C9H10HoN3O9 (space group P-1, #2) by r2SCAN+rVV10 => minimum C–C interatomic distance 1.38 Å, first-neighbor distance r(Ho–O) 2.22 Å
ScCrPt6 (space group P4/mmm) by r²SCAN => first-neighbor distance r(Cr–Pt) 2.77 Å, minimum Pt–Pt interatomic distance 2.77 Å, first-neighbor distance r(Sc–Pt) 2.78 Å
Ba4YRe2O12 (barium yttrium rhenium oxide) (space group R-3m, #166) by r²SCAN => first-neighbor distance r(Re–O) 1.83 Å, first-neighbor distance r(Y–O) 2.22 Å, first-neighbor distance r(Ba–O) 2.81 Å
C10H12BN3O2 (space group Pc, #7) by r2SCAN+rVV10 => first-neighbor distance r(H–O) 0.98 Å, first-neighbor distance r(H–N) 1.03 Å, first-neighbor distance r(C–H) 1.08 Å, first-neighbor distance r(C–O) 1.23 Å, first-neighbor distance r(C–N) 1.30 Å, minimum C–C interatomic distance 1.39 Å
C15H18Cl2O3 (space group P-1, #2) by r2SCAN+rVV10 => first-neighbor distance r(H–O) 0.98 Å, first-neighbor distance r(C–H) 1.08 Å, first-neighbor distance r(C–O) 1.21 Å, minimum C–C interatomic distance 1.39 Å, first-neighbor distance r(C–Cl) 1.79 Å
NaCu6InO8 (sodium copper indium oxide) (space group Pm-3, #200) by r2SCAN+U => first-neighbor distance r(Cu–O) 1.95 Å, first-neighbor distance r(In–O) 2.31 Å, first-neighbor distance r(Na–O) 2.47 Å
RbLiTiI6 (rubidium lithium titanium iodide) (space group P312, #149) by r2SCAN+rVV10 => first-neighbor distance r(Ti–I) 2.76 Å, first-neighbor distance r(Li–I) 2.92 Å, first-neighbor distance r(Rb–I) 3.57 Å
Ti4FeCo intermetallic (space group Cmmm, #65) by r²SCAN => first-neighbor distance r(Ti–Fe) 2.57 Å, first-neighbor distance r(Ti–Co) 2.58 Å
KPd(SO4)2 (space group C2/m) by r²SCAN => first-neighbor distance r(S–O) 1.45 Å, first-neighbor distance r(Pd–O) 2.04 Å, first-neighbor distance r(K–O) 2.80 Å
C7H7NS5 (space group P21/c) by r2SCAN+rVV10 => first-neighbor distance r(C–H) 1.09 Å, first-neighbor distance r(C–N) 1.15 Å, minimum C–C interatomic distance 1.37 Å, first-neighbor distance r(C–S) 1.65 Å
AgAuTe2 (silver gold telluride) (space group C2/m, #12) by r2SCAN+rVV10 => first-neighbor distance r(Au–Te) 2.67 Å, first-neighbor distance r(Ag–Te) 2.78 Å
La5Ag2Bi (space group I4/mcm) by r²SCAN => first-neighbor distance r(La–Ag) 3.20 Å, first-neighbor distance r(La–Bi) 3.42 Å
N1 O2 Sn1 Y1 (space group P6_3cm, #185) by r²SCAN => first-neighbor distance r(Sn–O) 2.08 Å, first-neighbor distance r(Sn–N) 2.09 Å, first-neighbor distance r(Y–O) 2.27 Å
CuHg2GaTe4 (copper mercury gallium telluride) (space group I-42m, #121) by r2SCAN+rVV10 => first-neighbor distance r(Cu–Te) 2.58 Å, first-neighbor distance r(Ga–Te) 2.65 Å, first-neighbor distance r(Hg–Te) 2.81 Å
ZrCu3Zn intermetallic (space group P2_1/m, #11) by r²SCAN => minimum Cu–Cu interatomic distance 2.40 Å, first-neighbor distance r(Cu–Zn) 2.45 Å, first-neighbor distance r(Zr–Cu) 2.71 Å
Ba5MgZn4 intermetallic (space group P4/mmm, #123) by r²SCAN => first-neighbor distance r(Ba–Zn) 3.50 Å, first-neighbor distance r(Ba–Mg) 3.77 Å
NiRhZn4 (space group C2/m) by r²SCAN => first-neighbor distance r(Ni–Zn) 2.56 Å, first-neighbor distance r(Rh–Zn) 2.60 Å
AlCrV2O6 (aluminum chromium vanadium oxide) (space group R3, #146) by r2SCAN+U => first-neighbor distance r(Al–O) 1.86 Å, first-neighbor distance r(Cr–O) 1.96 Å, first-neighbor distance r(V–O) 1.97 Å
(H3O)Nd(SO4)2 (space group P21/c) by r2SCAN+rVV10 => first-neighbor distance r(H–O) 0.99 Å, first-neighbor distance r(S–O) 1.44 Å, first-neighbor distance r(Nd–O) 2.41 Å
RbMnTe2 (space group I-4m2) by r2SCAN+rVV10 => first-neighbor distance r(Mn–Te) 2.65 Å, first-neighbor distance r(Rb–Te) 3.74 Å
BiTi2TaO8 (bismuth titanium tantalum oxide) (space group C2/m, #12) by r²SCAN => first-neighbor distance r(Ti–O) 1.80 Å, first-neighbor distance r(Ta–O) 1.97 Å, first-neighbor distance r(Bi–O) 2.32 Å
NiCoPdS4 (space group Imma) by r²SCAN => first-neighbor distance r(Co–S) 2.25 Å, first-neighbor distance r(Ni–S) 2.28 Å, first-neighbor distance r(Pd–S) 2.31 Å
Cr3BO6 (space group Pnma) by r2SCAN+U => first-neighbor distance r(B–O) 1.44 Å, first-neighbor distance r(Cr–O) 1.89 Å
perovskite LaPdO3 by r²SCAN => first-neighbor distance r(Pd–O) 2.04 Å, first-neighbor distance r(La–O) 2.41 Å
Ga5P3Te3 (space group Pmm2) by r2SCAN+rVV10 => first-neighbor distance r(Ga–P) 2.36 Å, first-neighbor distance r(Ga–Te) 2.57 Å
SrCu2As2 (strontium copper arsenide) (space group I4/mmm, #139) by r²SCAN => first-neighbor distance r(Cu–As) 2.46 Å, first-neighbor distance r(Sr–As) 3.28 Å
BaPbF6 (barium lead fluoride) (space group R-3, #148) by r²SCAN => first-neighbor distance r(Pb–F) 2.08 Å, first-neighbor distance r(Ba–F) 2.80 Å
PrOs4Sb12 (space group Im-3) by r²SCAN => first-neighbor distance r(Os–Sb) 2.64 Å, first-neighbor distance r(Pr–Sb) 3.51 Å
Ba2PdIn2 intermetallic (space group C2/m, #12) by r²SCAN => first-neighbor distance r(Pd–In) 2.77 Å, first-neighbor distance r(Ba–Pd) 3.41 Å
Cs2Y2US6 (cesium yttrium uranium sulfide) (space group C2/m, #12) by r2SCAN+rVV10 => first-neighbor distance r(U–S) 2.71 Å, first-neighbor distance r(Y–S) 2.75 Å, first-neighbor distance r(Cs–S) 3.50 Å
CrPd14Al (space group P4/mmm) by r²SCAN => first-neighbor distance r(Pd–Al) 2.71 Å, first-neighbor distance r(Cr–Pd) 2.72 Å, minimum Pd–Pd interatomic distance 2.72 Å
Sr2AgZn4Sn3 intermetallic (space group P-4m2, #115) by r²SCAN => first-neighbor distance r(Zn–Sn) 2.65 Å, first-neighbor distance r(Ag–Zn) 2.71 Å, first-neighbor distance r(Sr–Sn) 3.44 Å